Simulation summary

Crystal	Symmetry	System	Method	Remark	Result
monoclinic La$_{2}$Ti$_{2}$O$_{7}$	-	titanium self-interstitial	r²SCAN with HSE06 band edges	further charges may be stable	0–0 transition energy for hole capture starting from charge state +3 3.59 eV; E$_{rel}$ (h⁺ capture at q = +3) 0.75 eV; avg. phonon energy (h⁺ capture at q = +3) 75 meV; PL peak position for radiative hole capture by the +3 charge state 2.84 eV
alpha-MoO$_{3}$	-	chlorine replacing oxygen, Wyckoff site 4c, atomic coordinates 0.23, 0.25, 0.03	r²SCAN+rVV10 with HSE06 band edges	further charges may be stable	0–0 transition energy for hole capture starting from charge state 0 2.13 eV; E$_{rel}$ (h⁺ capture at q = 0) 0.59 eV; avg. phonon energy (h⁺ capture at q = 0) 82 meV; Huang–Rhys factor (lower bound) for hole capture in the 0 charge state 7.2; classical nonradiative hole-trapping barrier (defect charge 0 before capture) 1.00 eV; PL peak position for radiative hole capture by the 0 charge state 1.54 eV
Cu3AsS4	Pmn21	interstitial Cu	r²SCAN with HSE06 band edges	-	0–0 transition energy for hole capture starting from charge state 0 0.67 eV; E$_{rel}$ (h⁺ capture at q = 0) 0.19 eV; avg. phonon energy (h⁺ capture at q = 0) 23 meV; Huang–Rhys factor (lower bound) for hole capture in the 0 charge state 8.3; classical nonradiative hole-trapping barrier (defect charge 0 before capture) 0.31 eV; PL peak position for radiative hole capture by the 0 charge state 0.48 eV
orthorhombic BeSeO$_{3}$·H$_{2}$O	#19	lithium in an interstitial position	r²SCAN with HSE06 band edges	further charges may be stable	0–0 transition energy for hole capture starting from charge state 0 3.71 eV; E$_{rel}$ (h⁺ capture at q = 0) 2.44 eV; PL peak position for radiative hole capture by the 0 charge state 1.27 eV; spectral width of the emission at T = 300 K (h⁺ capture, initial q = 0) 0.98 eV
tetragonal Zn$_{2}$GeSiN$_{4}$	#82	lithium replacing zinc, Wyckoff site 2c, atomic coordinates 0, 0.5, 0.25	r²SCAN with HSE06 band edges	further charges may be stable	zero-phonon energy for electron capture at a centre of charge 0 3.27 eV; relaxation energy for electron capture in charge state 0 0.67 eV; average phonon energy ⟨ħω⟩ for electron trapping at a defect of charge 0 69 meV; lower limit on the Huang–Rhys factor for electron capture by a center of charge 0 9.7; classical electron capture barrier ΔE$_{b}$ (initial charge 0) 2.51 eV; PL peak position for radiative electron capture by the 0 charge state 2.60 eV
tetragonal MgAl$_{2}$SiN$_{4}$	#121	lithium replacing magnesium	r²SCAN with HSE06 band edges	further charges may be stable	zero-phonon energy for electron capture at a centre of charge 0 3.10 eV; relaxation energy for electron capture in charge state 0 0.85 eV; average phonon energy ⟨ħω⟩ for electron trapping at a defect of charge 0 78 meV; lower limit on the Huang–Rhys factor for electron capture by a center of charge 0 10.9; classical electron capture barrier ΔE$_{b}$ (initial charge 0) 1.48 eV; PL peak position for radiative electron capture by the 0 charge state 2.24 eV
TiSnO3	P21/m	Nd on Sn's site	r²SCAN+rVV10 with HSE06 band edges	further charges may be stable	0–0 transition energy for hole capture starting from charge state 0 2.45 eV; E$_{rel}$ (h⁺ capture at q = 0) 0.75 eV; avg. phonon energy (h⁺ capture at q = 0) 75 meV; Huang–Rhys factor (lower bound) for hole capture in the 0 charge state 10.0; classical nonradiative hole-trapping barrier (defect charge 0 before capture) 0.98 eV; PL peak position for radiative hole capture by the 0 charge state 1.71 eV
YScO3	P63cm	Zr on Sc's site	r²SCAN with HSE06 band edges	-	0–0 transition energy for hole capture starting from charge state 0 4.04 eV; E$_{rel}$ (h⁺ capture at q = 0) 1.13 eV; avg. phonon energy (h⁺ capture at q = 0) 60 meV; Huang–Rhys factor (lower bound) for hole capture in the 0 charge state 18.8; classical nonradiative hole-trapping barrier (defect charge 0 before capture) 1.89 eV; PL peak position for radiative hole capture by the 0 charge state 2.92 eV
rhombohedral Bi$_{6}$TeO$_{12}$	#148	carbon replacing oxygen, 18f lattice site located at 0.04, 0.17, 0.88	r²SCAN+rVV10 with HSE06 band edges	further charges may be stable	zero-phonon energy for electron capture at a centre of charge -1 1.93 eV; relaxation energy for electron capture in charge state -1 1.82 eV
K4Er3ScO8	R-3m	Er vacancy	r²SCAN with HSE06 band edges	-	zero-phonon energy for electron capture at a centre of charge -2 3.41 eV; relaxation energy for electron capture in charge state -2 1.14 eV; average phonon energy ⟨ħω⟩ for electron trapping at a defect of charge -2 42 meV; lower limit on the Huang–Rhys factor for electron capture by a center of charge -2 26.9; classical electron capture barrier ΔE$_{b}$ (initial charge -2) 1.13 eV; PL peak position for radiative electron capture by the -2 charge state 2.27 eV
monoclinic CaV$_{2}$O$_{6}$	#12	molybdenum replacing vanadium	r²SCAN with HSE06 band edges	-	0–0 transition energy for hole capture starting from charge state 0 3.32 eV; E$_{rel}$ (h⁺ capture at q = 0) 0.48 eV; avg. phonon energy (h⁺ capture at q = 0) 92 meV; Huang–Rhys factor (lower bound) for hole capture in the 0 charge state 5.2; classical nonradiative hole-trapping barrier (defect charge 0 before capture) 4.22 eV; PL peak position for radiative hole capture by the 0 charge state 2.84 eV
HfO2	Pca21	interstitial Pd	r²SCAN with HSE06 band edges	further charges may be stable	zero-phonon energy for electron capture at a centre of charge +1 3.30 eV; relaxation energy for electron capture in charge state +1 1.39 eV; average phonon energy ⟨ħω⟩ for electron trapping at a defect of charge +1 55 meV; classical electron capture barrier ΔE$_{b}$ (initial charge +1) 0.66 eV; PL peak position for radiative electron capture by the +1 charge state 1.91 eV; FWHM at 300 K of the luminescence from electron capture by a centre of charge +1 0.73 eV